{"formula": "tetragonal V2RhSi2", "sg": "P4/mbm, No. 127", "xc": "r2SCAN+D3(BJ)-ATM", "unit-cell volume [Å³]": 130.0, "number of formula units Z": 2}
{"formula": "zinc selenide", "xc": "PBEsol", "unit-cell volume [Å³]": 179.2, "number of formula units Z": 4}
{"formula": "trigonal CdZn5STe5", "sg": "P3m1, No. 156", "xc": "Stillinger-Weber (force field)", "unit-cell volume [Å³]": 330.9, "number of atoms in the cell": 12}
{"formula": "Tl2PuGeSe4", "sg": "P2/m", "xc": "r2SCAN+rVV10", "unit-cell volume [Å³]": 222.2, "number of atoms in the cell": 8, "volume per atom [Å³]": 27.78}